Computed values

compound  space group  system  theory  remark  result
HfSnS3  Pnma  interstitial S  r2SCAN+rVV10 with HSE06 band edges  further charges may be stable  emission FWHM at 300 K for hole capture in charge state -2 0.36 eV
In2Al4P5Sb  P3m1, no. 156  (10-10)-plane biaxial strain: +1.5%  DFT (LDA)  doubtful: the gap is so narrow that the bands may be crossed or inverted  computed bandgap energy 0.10 eV
MnNi2PdPt  P21/m  -  DFT (r2SCAN)  -  N_3d(EF) of Mn in states/(eV·Mn atom) 0.21; N_3d(EF) of Ni in states/(eV·Ni atom) 1.04; N_4d(EF) of Pd in states/(eV·Pd atom) 0.37; N_5d(EF) of Pt in states/(eV·Pt atom) 0.49
MgSnAsP  I2_12_12_1, no. 24  Cr dopant on a Sn site  r2SCAN+rVV10 with HSE06 band edges  -  zero-phonon line energy E_ZPL for capture of a hole by the defect with charge -1 1.14 eV; Franck–Condon shift for hole capture at charge -1 0.17 eV; mean phonon energy Eph for capture of a hole by the -1 charge state 27 meV; lower-bound estimate of the Huang–Rhys parameter S for hole trapping in charge state -1 6.3; classical barrier for nonradiative hole capture in charge state -1 1.37 eV; PL peak position for radiative hole capture by the -1 charge state 0.97 eV